uraninite (UO2)
functional: revPBE+D3
unit cell volume (12 atoms): 156.6 Å³

trigonal Mg3Cd3Se2Te4 (P3m1)
functional: DFT-PBEsol
unit cell volume (Z = 1): 375.9 Å³

cubic NaCd (Fd-3m)
functional: DFT (r2SCAN)
unit cell volume (16 atoms): 383.2 Å³
volume per atom: 23.95 Å³

triclinic BiSnCl5 (P-1)
functional: r²SCAN+rVV10
unit cell volume (Z = 2): 365.7 Å³

monoclinic LaLuO3 (P2_1/m)
functional: DFT-PBE
unit cell volume (10 atoms): 148.2 Å³

tetragonal RbScH4 (P4/mmm)
functional: DFT (r2SCAN)
unit cell volume (6 atoms): 100.0 Å³

rhombohedral Ti3MoC3N (R3m)
functional: PET-OMat-S (machine-learned potential)
unit cell volume (hexagonal axes): 242.2 Å³
number of atoms in the cell: 24

tetragonal Ga3Al2N5 (I-4m2)
functional: DFT-PBE
unit cell volume (20 atoms): 226.5 Å³

orthorhombic MnVCl6 (Fdd2)
functional: DFT-PBE
unit cell volume (Z = 8): 1652 Å³

hexagonal Zr3RhPd2Al3 (P-62m)
functional: DFT (r2SCAN)
unit cell volume: 157.8 Å³
number of atoms in the cell: 9
volume per atom: 17.54 Å³

rhombohedral TlBaPbBiAsF5 (R3m)
functional: rev-vdW-DF2
unit cell volume (hexagonal axes, 30 atoms): 681.6 Å³
volume per atom: 22.72 Å³

rhombohedral Li2Sr5Ca10Si4S18 (R-3m)
functional: r²SCAN+rVV10
unit cell volume (hexagonal axes, 117 atoms): 2717 Å³
volume per atom: 23.22 Å³